Calculated properties

| Formula | Space group | Method | Result |
|---|---|---|---|
| rhombohedral cadmium(II) telluride (CdTe) | R3m | SevenNet-0+D3(BJ) (machine-learned potential) | unit cell volume (hexagonal axes) 1252 Å³; number of formula units Z 18 |
| orthorhombic LaAg4Zn | Cmmm | r2SCAN | unit cell volume (Z = 2) 246.7 Å³ |
| CsZnP | P63/mmc | HSE06 | volume of the conventional unit cell 172.3 Å³; number of formula units Z 2 |
| rhombohedral Sc2C3N6 | R32 | PBEsol | unit cell volume (hexagonal axes) 444.3 Å³; number of atoms in the cell 33 |
| rhombohedral diindium trisulfide (In2S3) | R-3 | r²SCAN+rVV10 | volume of the conventional unit cell (hexagonal axes, Z = 6) 682.7 Å³ |
| tetragonal MgTiCo6C2 | P4/mmm | PBEsol | unit-cell volume 102.6 Å³; number of atoms in the cell 10; volume per atom 10.26 Å³ |
| tetragonal La2MnSb4 | P-4m2 | r²SCAN+rVV10 | volume of the conventional unit cell 203.7 Å³; number of atoms in the cell 7; volume per atom 29.10 Å³ |
| tetragonal Sr4CoCuAg2N2 | I4/mmm | r²SCAN+rVV10 | cell volume V (Z = 2) 424.3 Å³ |
| monoclinic ordered LiGe2Sb2.5As0.5 | Cm | PBEsol | volume of the unit cell (24 atoms) 664.1 Å³ |
| ZrPt2Se5Te | Cm | optB88-vdW | unit cell volume 452.7 Å³; number of atoms in the cell 18; volume per atom 25.15 Å³ |
| trigonal Mg2O | P-3m1 | r2SCAN | cell volume V (Z = 26) 1043 Å³; volume per atom 13.37 Å³ |
| Na10Ni7Al12O36 | C2/m | r2SCAN | conventional cell volume (Z = 2) 1308 Å³; volume per atom 10.06 Å³ |
| Sm3AgSiS7 | P63 | r2SCAN | unit cell volume (Z = 2) 515.5 Å³ |
| α-lithium metaborate | - | PET-OMAD-S (machine-learned potential) | volume of the conventional unit cell (Z = 4) 148.7 Å³; volume per atom 9.294 Å³ |
| rhombohedral thallic fluoride (TlF3) | R-3c | PW91 | cell volume V (hexagonal axes) 410.6 Å³; number of formula units Z 6; volume per atom 17.11 Å³ |
| cubic Pb3ZnTe4 | P-43m | r2SCAN | unit cell volume 340.2 Å³; number of atoms in the cell 8; volume per atom 42.53 Å³ |
| rhombohedral NaBe4P3 | R-3m | PBE | unit cell volume (hexagonal axes, Z = 3) 346.8 Å³ |
| orthorhombic WNi2Si3 | Pmc21 | r2SCAN | cell volume (12 atoms) 153.7 Å³ |
| CsRb2BiO4 | I-42m | PBEsol | volume of the conventional unit cell (Z = 2) 391.6 Å³ |
| Sc2ZrMg | Pmmm | MS-B86bl | volume of the conventional unit cell (4 atoms) 96.96 Å³ |
| orthorhombic CsKBa4As2Br4 | Imm2 | PBE | conventional cell volume 978.3 Å³; number of formula units Z 2 |
| Na2ZnSiO4 | Pc | r2SCAN | cell volume (Z = 2) 199.2 Å³; volume per atom 12.45 Å³ |
| rhombohedral potassium metatantalate (KTaO3) | R-3 | LDA | cell volume (hexagonal axes, Z = 6) 431.6 Å³; volume per atom 14.39 Å³ |
| tetragonal ScHfIr2 | I4/mmm | r2SCAN | unit cell volume 135.8 Å³; number of atoms in the cell 8 |